With PET-OMAD-S (machine-learned potential), we obtain for the rubidium bismuth selenide Rb3BiSe4 (space group I-43m) a conventional cell volume (16 atoms) of 561.2 Å³.
With DFT (PBE), we obtain for the Ag-Ni-Sn compound AgNiSn2 (space group P-3m1) a conventional cell volume of 81.79 Å³ and a number of formula units Z of 1.
Calculations on CaF2 (space group Fm-3m) with DFT (PBE) yield a conventional cell volume of 167.3 Å³ and a number of atoms in the cell of 12.
With HISS, we obtain for InGa3PSb3 (space group Pmm2) a conventional cell volume (8 atoms) of 219.5 Å³ and a volume per atom of 27.43 Å³.
With HSE06 hybrid DFT, we obtain for Sr2TaN3 (space group C2/c) a conventional cell volume of 853.6 Å³ and a number of atoms in the cell of 48.
Calculations on ordered LaIn0.5Ga1.5Al2 (space group Amm2) with rMS-RPBEl yield a conventional cell volume of 429.2 Å³ and a number of atoms in the cell of 20.
With r2SCAN meta-GGA, we obtain for ScAl2B6 (space group P6/mmm) a conventional cell volume (Z = 1) of 80.55 Å³ and a volume per atom of 8.950 Å³.
With r²SCAN+rVV10, we obtain for Lu3MgAs3Te (space group P4/nmm) a conventional cell volume of 750.1 Å³, a number of atoms in the cell of 32 and a volume per atom of 23.44 Å³.
Calculations on C22H12S4 (space group P-1) with PET-OMat-S+D3(BJ) (machine-learned potential) yield a conventional cell volume of 818.9 Å³ and a number of formula units Z of 2.
With MACE-MPA-0+D3(BJ) (machine-learned potential), we obtain for Li2BiSbO6 (space group Amm2) a conventional cell volume of 298.0 Å³ and a number of formula units Z of 2.
With r2SCAN meta-GGA, we obtain for YRhB2O6 (space group P2_1/c) a conventional cell volume of 380.0 Å³, a number of formula units Z of 4 and a volume per atom of 9.500 Å³.
With HSE06+D3(BJ), we obtain for Ca4H2F2Br3Cl (space group Fmm2) a conventional cell volume (Z = 4) of 870.5 Å³ and a volume per atom of 18.14 Å³.
Calculations on Ca2MgSbAs (space group Cmc21) with r2SCAN meta-GGA yield a conventional cell volume (Z = 4) of 543.2 Å³.
With SevenNet-0+D3(BJ) (machine-learned potential), we obtain for ordered Mg0.25Cd0.25Zn0.5Te (space group Cm) a conventional cell volume (16 atoms) of 493.5 Å³ and a volume per atom of 30.84 Å³.
With MACE-MPA-0 (machine-learned potential), we obtain for the Eu-La-Pt-Zn compound EuLaPt2Zn2 (space group P-3m1) a conventional cell volume (6 atoms) of 136.0 Å³.
With r²SCAN+rVV10, we obtain for the calcium indium antimonide CaIn2Sb2 (space group P6_3/mmc) a conventional cell volume (Z = 2) of 317.1 Å³.
With r²SCAN+rVV10, we obtain for the Ca-Tl compound CaTl3 (space group Pm-3m) a conventional cell volume (Z = 1) of 109.2 Å³.
With PET-MAD-S 1.6+D3(BJ) (machine-learned potential), we obtain for the strontium zinc antimonide Sr2ZnSb2 (space group Cmc2_1) a conventional cell volume of 625.5 Å³ and a number of atoms in the cell of 20.
Calculations on Si (space group Ia-3) with r2SCAN meta-GGA yield a conventional cell volume (16 atoms) of 293.3 Å³.
Calculations on the Mg-Ga compound Mg2Ga (space group P6_3/mmc) with r2SCAN meta-GGA yield a conventional cell volume (6 atoms) of 121.6 Å³ and a volume per atom of 20.27 Å³.
Calculations on the Mg-Ga compound MgGa3 (space group Pm-3m) with DFT (PBE) yield a conventional cell volume of 75.04 Å³, a number of atoms in the cell of 4 and a volume per atom of 18.76 Å³.
With r²SCAN+D3(BJ), we obtain for stibnite Sb2S3 (space group Pnma) a conventional cell volume of 489.2 Å³, a number of atoms in the cell of 20 and a volume per atom of 24.46 Å³.
Calculations on the gallium bismuth arsenide Ga2BiAs (space group P-4m2) with DFT (PBEsol) yield a conventional cell volume (4 atoms) of 107.9 Å³.
With DFT (PBEsol), we obtain for InF3 (space group R-3c) a conventional cell volume (hexagonal axes) of 365.4 Å³ and a number of atoms in the cell of 24.
With r2SCAN meta-GGA, we obtain for α-VIr (space group Cmmm) a conventional cell volume of 109.0 Å³ and a number of atoms in the cell of 8.
Calculations on 2H-WTe2 with DFT-LDA yield a conventional cell volume (Z = 2) of 145.7 Å³.
Calculations on Zn5TeSe4 (space group P3m1) with r²SCAN+rVV10 yield a conventional cell volume (20 atoms) of 471.2 Å³ and a volume per atom of 23.56 Å³.
Calculations on Ga2SiF6 (space group Pnnm) with r2SCAN meta-GGA yield a conventional cell volume of 306.4 Å³ and a number of atoms in the cell of 18.
With r2SCAN meta-GGA, we obtain for MnBe8Sn3Si4P16 (space group I-4) a conventional cell volume (Z = 2) of 1149 Å³.
Calculations on Mg2SrS3 (space group P-3m1) with MACE-MPA-0 (machine-learned potential) yield a conventional cell volume of 125.2 Å³, a number of formula units Z of 1 and a volume per atom of 20.87 Å³.
With r2SCAN meta-GGA, we obtain for IrPtNi2Si4 (space group Pm) a conventional cell volume of 107.4 Å³, a number of formula units Z of 1 and a volume per atom of 13.42 Å³.
Calculations on the hafnium titanium nitride Hf2TiN3 (space group Immm) with DFT (PBE) yield a conventional cell volume (Z = 2) of 133.0 Å³.